Within diffusion Monte Carlo on cohesion (with LDA's fixed nodes), alpha-aluminum oxide (R3̄c, no. 167) is found to have a DMC cohesive energy of 6.46 eV per atom. Measurements on it find a cohesive energy of 6.38 eV per atom (rhombohedral, atomization enthalpy at 298 K, thermochemical cycle).